Computed values

MgZrF6 (Fm-3m) by r2SCAN => ΔE_f -3.97 eV/atom
RbTaTe₃ (P6₃/mmc) by r2SCAN => ΔE_f -0.70 eV/atom
YBO3 (Pnma) by r2SCAN => ΔE_f -3.32 eV/atom
IrTeI (F-43m) by r²SCAN+D3 => ΔE_f -0.22 eV/atom
Sc₂CF₂ (P-3m1) by r2SCAN => ΔE_f -2.70 eV/atom
CaTiN2 (P63/mmc) by r2SCAN => ΔE_f -1.59 eV/atom
MgNiTi₂O₆ (R3) by r²SCAN+U => ΔE_f -2.87 eV/atom
thortveitite (Sc₂Si₂O₇) by PBEsol => ΔE_f -3.27 eV/atom
YbSnGe (Cmcm) by r2SCAN => ΔE_f -0.52 eV/atom
BaSi₄ (I4/mmm) by PBEsol => ΔE_f -0.20 eV/atom
CaRhAlSi₂ (P4/nmm) by r2SCAN => ΔE_f -0.66 eV/atom
Nb₃GaC₂ (R3m) by r2SCAN => ΔE_f -0.64 eV/atom